Within derived from the RPA on the spins' coupling (on r²SCAN+U's orbitals), double perovskite Tb2NiMnO6 is found to have a lead of the best antiparallel order over parallel spins by the RPA of -7.4 meV per magnetic atom.